DFT results

YZrZnCd (I4/mmm, No. 139)
functional: PET-MAD-S 1.6 (machine-learned potential)
unit cell volume (16 atoms): 354.2 Å³